First-principles data

Formula & Space group & System & Method & Remark & Result & measured \\
\hline
CaEu$_{4}$F$_{10}$ (calcium europium fluoride) & Immm & - & r2SCAN & - & 5d-projected electron count per Eu site in the occupied bands 0.6; occupied Eu 5d band centre relative to the VBM -8.38 eV; 4f-projected electron count per Eu site in the occupied bands 7.0; occupied Eu 4f band centre relative to the VBM -0.16 eV; 2p-projected electron count per F site in the occupied bands 5.6; occupied F 2p band centre relative to the VBM -7.94 eV & - \\
BTO & Amm2 & holes in the valence band & HSE06 + spin-orbit coupling & - & (S²σ/τ)_max at T = 300 K 25 ×10¹⁰ W/(m K² s); (S²σ/τ)_max at T = 600 K 53 ×10¹⁰ W/(m K² s); (S²σ/τ)_max at T = 900 K 78 ×10¹⁰ W/(m K² s) & - \\
VFe intermetallic & P4/nmm & - & HSE06 & doubtful & electronic density of states near the Fermi level (within about 0.2 eV) 0.319 states/eV per atom; spin polarisation in the vicinity of the Fermi level 0.24 %; highest spin magnetic moment among all atomic sites 2.785 Bohr magnetons & VFe (Pm-3m): ordered moment 0.9 μB (for Fe, ordered alloy, sublattice average, slight atomic disorder, neutron diffraction) \\
anatase (titania) & - & Al–Mg complex (Al$_{Ti}$–Mg$_{Ti}$) & r2SCAN & the host may rearrange around Al_Ti–Mg_Ti(0); the host may rearrange around Mg_Ti(+1) & pair binding energy ((Al$_{Ti}$–Mg$_{Ti}$)$^{0}$ formed from Al$_{Ti}^{1-}$ + Mg$_{Ti}^{1+}$, isolated defects minus complex) 1.25 eV & - \\
MnNiPtIn intermetallic & F$\bar{4}$3m & - & r2SCAN & - & Re ε$_{r}$ at 633 nm wavelength -0.85; ε″(633 nm) 11 & - \\
KCu$_{2}$Sc$_{3}$Se$_{6}$ (potassium copper scandium selenide) & C2/m & - & r2SCAN & - & energy above the hull (EAH) 13 meV per atom; cohesion energy 4.47 eV per atom; density 4.49 g cm⁻³ & - \\
AgThPO & P4/nmm & temp. 600 K & r2SCAN & These force constants put the top of the spectrum at 499 cm⁻¹, where frozen waves give 563, so the fit is doubtful & median v$_{g}$ (heat carriers, lowest-κ direction) 1.5 km/s; median τ$_{ph}$ (heat carriers, lowest-κ direction) 10 ps & - \\
ZnTi$_{2}$O$_{4}$ (zinc titanium oxide) & Fd$\bar{3}$m & (111)-plane biaxial strain: +1% & SOGGA & - & electronic density of states near the Fermi level (within about 0.4 eV) 0.564 states/eV per atom & - \\
C$_{6}$H$_{6}$AgClN$_{4}$O$_{4}$ & P$\bar{1}$ & - & r2SCAN+rVV10 & - & C11 20.8 GPa; C12 10.7 GPa; C13 19.3 GPa; C22 39.1 GPa; C23 27.2 GPa; C33 133 GPa & - \\
MgZr$_{2}$N (magnesium zirconium nitride) & R$\bar{3}$m & - & r2SCAN & - & rms thermal displacement of Mg atoms parallel to c at 298 K 0.086 Å; Mg RMS displacement ⊥ c at 298 K 0.109 Å; rms thermal displacement of Zr atoms parallel to c at 298 K 0.070 Å; Zr RMS displacement ⊥ c at 298 K 0.065 Å; rms thermal displacement of N atoms parallel to c at 298 K 0.080 Å; N RMS displacement ⊥ c at 298 K 0.071 Å & - \\
Ga2SiO5 & Pnnm & (110) surface, against: GaAs & band alignment (HSE06, as a correction to r2SCAN+rVV10) & - & ΔE$_{c}$ relative to GaAs (HSE06, most stable surface) -1.11 eV; E$_{v}$(GaAs) − E$_{v}$ (HSE06, lowest-energy facet) 4.82 eV; lowest carrier injection barrier from GaAs calculated with the HSE06 hybrid functional -1.11 eV & - \\
Ni$_{6}$SbTe$_{2}$ & I4mm & - & r2SCAN & - & incompressibility 120 GPa & - \\